First-principles data

SrIrNi (space group Imma)
functional: GGA-PBEsol
cell volume: 208.3 Å³
number of atoms in the cell: 12
volume per atom: 17.36 Å³

SiGe (space group Ama2)
functional: GGA-PBEsol
cell volume: 343.2 Å³
number of formula units Z: 8
volume per atom: 21.45 Å³